Ba2In3Ga4Ge (No. 115)
functional: r²SCAN
ε″ (interband, 0.5 eV): 43
ε″ (interband, 0.75 eV): 31
ε″ (interband, 1 eV): 32
ε″ (interband, 1.25 eV): 26
ε″ (interband, 1.5 eV): 27
ε″ (interband, 2 eV): 23

Rh3Pt2Ga3 (Immm)
functional: r²SCAN
ε″ (interband, 0.5 eV): 69
ε″ (interband, 0.75 eV): 43
ε″ (interband, 1 eV): 37
ε″ (interband, 1.25 eV): 33
ε″ (interband, 1.5 eV): 25
ε″ (interband, 2 eV): 20

TiIr4Zn2Ge (No. 123)
functional: r²SCAN
ε″ (interband, 0.5 eV): 39
ε″ (interband, 0.75 eV): 28
ε″ (interband, 1 eV): 20
ε″ (interband, 1.25 eV): 17
ε″ (interband, 1.5 eV): 16
ε″ (interband, 2 eV): 17

CaAu11Sn (No. 12)
functional: r²SCAN
ε″ (interband, 3 eV): 8.1
ε″ (interband, 5 eV): 5.0

VMoCo6 (No. 123)
functional: r²SCAN
ε″ (interband, 0.5 eV): 29
ε″ (interband, 0.75 eV): 46
ε″ (interband, 1 eV): 70
ε″ (interband, 1.25 eV): 72
ε″ (interband, 1.5 eV): 70
ε″ (interband, 2 eV): 51

HfZrZn2Ga2 (P-3m1)
functional: r²SCAN
ε″ (interband, 0.5 eV): 15
ε″ (interband, 0.75 eV): 18
ε″ (interband, 1 eV): 23
ε″ (interband, 1.25 eV): 24
ε″ (interband, 1.5 eV): 24
ε″ (interband, 2 eV): 20

Zr2CoAl3 (R-3m)
functional: r²SCAN
ε″ (interband, 3 eV): 14
ε″ (interband, 5 eV): 10

CaAgAu (No. 62)
functional: r²SCAN
ε″ (interband, 3 eV): 4.9
ε″ (interband, 5 eV): 4.7